With r²SCAN+SOC, we obtain for Ti5CrCo6 [Cmmm, no. 65] a spin magnetisation of 0.58 T.
With r²SCAN+SOC, we obtain for Co8Si [I4/mmm] a spin magnetisation of 1.63 T.
With r²SCAN+SOC, we obtain for Ni6RuGa [Fmmm, no. 69] a spin magnetisation of 0.58 T.
With r²SCAN+SOC, we obtain for MnAuZn2 [Fm-3m] a spin magnetisation of 0.80 T.
With r²SCAN+SOC, we obtain for TaCo3 [R-3m, no. 166] a spin magnetisation of 0.46 T.
Calculations on V2Rh3Pt4 [C2/m, no. 12] with r²SCAN+SOC yield a spin magnetisation of 0.07 T.